crystal; symmetry; system; measured; theory; remark; result
CoFe4Cr; #216; -; -; PET-OMat-S (machine-learned potential); -; bulk modulus K 129 GPa
chalcopyrite AgInS2; I-42d; S vacancy, in the growth that favours it most; -; r2SCAN with HSE06 band edges; further charges may be stable; "defect formation energy at the valence band maximum (q = +2) 0.58 eV; defect formation energy at the valence band maximum (q = 0) 1.48 eV"
Y2OS2; #14; T/K = 300; -; DFT-r2SCAN; -; "heat-carrier mean free path (median) 36 nm; median group velocity of heat-carrying phonons 2.9 km s⁻¹; median lifetime of the phonons responsible for heat conduction 11 ps"
Zn2Ni9Sb; #123; -; -; DFT-r2SCAN; -; mean atomic volume 11.5 Å3/atom
OsNa2F6; #162; -; -; r2SCAN shifted to the HSE06 gap; -; "theoretical absorption onset relative to the band gap 1.56 eV; E_onset (direct absorption, α = 10/μm) 6.85 eV; 589 nm absorption coefficient due to k-conserving transitions 0.00 per μm; ideal solar conversion efficiency of a 0.5 micron thick PV cell without phonon-assisted absorption 1.4 %"
cubic GaSb (110)/cubic BaSnO3 (100) junction; -; -; -; r2SCAN+rVV10; -; "interfacial work of separation 0.910 J/m^2; d_min (film–substrate) 1.91 angstrom; interface dipole 0.213 eV"
orthorhombic Sr2Ge; #62; holes; -; HSE06+SOC; -; "absolute Seebeck coefficient S(T = 900 K) at doping level N = 1e+18 cm⁻³ 81 uV/K; absolute Seebeck coefficient S(T = 900 K) at doping level N = 1e+19 cm⁻³ 476 uV/K; absolute Seebeck coefficient S(T = 900 K) at doping level N = 1e+20 cm⁻³ 299 uV/K; absolute Seebeck coefficient S(T = 900 K) at doping level N = 1e+21 cm⁻³ 133 uV/K"
NbGaO4; #13; -; -; TASK; doubtful; hole eff. mass (directional harmonic avg.) 2.215 m₀
InAuSe2; #121; -; -; r2SCAN+SOC; -; thermoelectric power of the undoped crystal at 900 K -474 uV/K
Ni3Ta2; #129; (001) biaxial strain, ε = -0.5%; -; OFR2; -; average DOS within approximately ±0.2 eV of the Fermi level 0.474 states/eV per atom
Sn3GaMg4; #123; -; -; DFT-r2SCAN; -; "C11 73.9 GPa; C12 40.3 GPa; C13 36.8 GPa; C33 86.4 GPa; C44 11.3 GPa; C66 7.8 GPa"
Tl2Rb3I5; #12; point defect Tl_i; -; DFT-HSE06; -; "(+/0) charge transition level above the VBM 2.61 eV; (+/0) charge transition level below the CBM 1.19 eV; (0/−) charge transition level above the VBM 3.21 eV"
La6P2NTe3; #12; -; -; r2SCAN+rVV10; -; "ε″ (interband, 3 eV) 5.7; ε″ (interband, 5 eV) 7.9"
ordered Ta0.5Nb0.5Al; #123; -; -; DFT-r2SCAN; -; "Nb quadrupolar coupling magnitude 45.4 MHz; maximum niobium nuclear quadrupole resonance (NQR) frequency 7.56 MHz; electric field gradient (EFG) Vzz at aluminum nuclei -2.56 ×10²¹ V/m²; Al-site field-gradient asymmetry parameter 0.04; Al quadrupolar coupling magnitude 9.08 MHz; maximum aluminum nuclear quadrupole resonance (NQR) frequency 2.72 MHz"
Al2Au2C3; #160; -; -; PET-OMat-S (machine-learned potential); without LO-TO splitting; ω_max(Γ) 646 cm⁻¹
chalcopyrite ZnSiP2; -; point defect v_Si^0, Si-rich conditions; -; DFT-r2SCAN; ends as P on Si's site beside a vacancy of P; change in total magnetic moment 0.0 μ_B
Al2La2S; #166; same cell size and shape as La2Al2Se; -; DFT-HSE06; -; theoretical energy band gap 0.00 eV
Cr2Sr5N6; #15; -; -; DFT-r2SCAN; -; "C44 47.1 GPa; C55 45.2 GPa; C66 40.2 GPa; C15 -2.9 GPa; C25 -4.5 GPa; C35 -15.5 GPa"
Ga2Y5Sb; #140; -; -; DFT-r2SCAN; -; "average Y Bader charge 1.36 e; average Ga Bader charge -2.19 e; average Sb Bader charge -2.13 e"
Fe4(C2O4)(PO4)2·2H2O; #14; -; -; DFT-HSE06; -; theoretical smallest direct band-gap energy Eg,dir 2.90 eV
ScY2; #160; -; -; DFT-r2SCAN; -; "electric field gradient (EFG) Vzz at scandium nuclei 0.31 ×10²¹ V/m²; Sc-site field-gradient asymmetry parameter 0.00; Sc quadrupolar coupling magnitude 1.66 MHz; maximum scandium nuclear quadrupole resonance (NQR) frequency 0.356 MHz"
Ir7Fe; #225; -; -; DFT-r2SCAN; -; "density of states at the Fermi level with spin-orbit coupling 0.74 per eV per atom; cohesive energy with SOC 6.24 eV atom⁻¹"
C6H12MgO14P2; #2; -; -; r2SCAN+rVV10; -; formation energy -1.23 eV atom⁻¹
BaSbO2F; #63; -; -; r2SCAN shifted to the HSE06 gap; -; "a-axis refractive index at 589 nm 1.89; nb(589 nm) 1.85; real part of the refractive index for E ∥ c at 589 nm 1.95"
LiSrSF; #129; -; -; BEEF-vdW; -; frequency of the lowest Γ-point optical mode (negative values denote imaginary frequencies) 93.96 cm⁻¹
HgSe; Pmmn; (100) surface, 4.3 Å film; HgSe (F-43m): surface ionisation energy = 5.8 eV (photoelectric threshold); DFT-PBEsol; -; surface ionization energy 5.52 eV
ordered Mg0.5Hg0.5S(11-20) surface; #156; top layer MgHgS2, then MgHgS2, from the bulk band edges; -; DFT-HSE06; -; surface electron affinity (EA) 4.54 eV
MnMo3; #223; -; -; DFT-r2SCAN; -; "electric field gradient (EFG) Vzz at molybdenum nuclei 10.5 ×10²¹ V/m²; Mo-site field-gradient asymmetry parameter 0.03; Mo quadrupolar coupling magnitude 5.60 MHz; maximum molybdenum nuclear quadrupole resonance (NQR) frequency 1.68 MHz; electric field gradient (EFG) Vzz at manganese nuclei 0.00 ×10²¹ V/m²"
SnCrRb2F6; #12; -; -; r2SCAN+U; -; formation energy -2.71 eV atom⁻¹
W3Sc2O12; #60; -; -; r2SCAN with HSE06 band edges; -; n-type pinning energy below the conduction band minimum 0.73 eV
GaNi8As2; #71; -; -; DFT-r2SCAN; -; bulk modulus K 191 GPa
cubic In3AlP4; P-43m; praseodymium-for-indium substitution, at the chemical potential limit most favorable to the defect; -; r2SCAN with HSE06 band edges; -; "defect formation energy at the valence band maximum (q = 0) 1.96 eV; defect formation energy at the valence band maximum (q = -1) 4.61 eV"